Calculated properties

| crystal | space group | system | functional | remark | result |
|---|---|---|---|---|---|
| Y<sub>2</sub>Cu<sub>3</sub>AlGe<sub>4</sub> (yttrium copper aluminum germanide) | P-4m2, no. 115 | - | r²SCAN | - | reflectance (450 nm) 52 %; reflectance (550 nm) 54 %; reflectance (633 nm) 54 %; reflectance (650 nm) 54 % |
| Cu<sub>2</sub>InAlSe<sub>4</sub> (copper indium aluminum selenide) | I-4, no. 82 | copper-site magnesium, 2c site (0, 0.5, 0.25), most favorable growth conditions for this defect | r2SCAN with HSE06 band edges | - | formation energy with Fermi level at valence band top (charge +1) -0.45 eV; formation energy with Fermi level at valence band top (charge 0) 1.00 eV |
| zinc silicate-III | Pnma, no. 62 | applied [001]–[010] shear of +4.5% | rigid-ion Morse (force field) | without LO-TO splitting | highest zone-center phonon 920 cm⁻¹ |
| CaBi<sub>2</sub>FeO<sub>6</sub> (calcium bismuth iron oxide) | R3, no. 146 | - | r2SCAN+U and HSE06 | - | largest longitudinal e 2.40 C/m²; largest longitudinal d 23.3 pC/N; largest shear d 44.1 pC/N; size of hydrostatic d 11.3 pC/N; largest longitudinal g 61.4 mV m/N; largest thickness coupling k2 10.1 % |
| Al(OH)2Cl·2H2O | C2/c | electrons | r2SCAN + spin-orbit coupling | - | highest power factor over relaxation time (300 K) 2.9 ×10¹⁰ W/(m K² s); highest power factor over relaxation time (600 K) 8.1 ×10¹⁰ W/(m K² s); highest power factor over relaxation time (900 K) 15 ×10¹⁰ W/(m K² s) |
| C19H14F6N2 | P-1 | - | DD-RSH-CAM | - | calculated smallest direct gap 4.704 eV |
| Pb<sub>2</sub>CuBr<sub>5</sub> (lead copper bromide) | C2/c, no. 15 | - | r2SCAN+rVV10 | - | band centre from the valence band top (filled shells, Br 4p) -3.16 eV |
| LaMgCu | P-62m | - | r²SCAN | - | colour CIELAB (L*) 83; colour CIELAB (a*) -2; colour CIELAB (b*) 7; colour CIELAB (C*) 7 |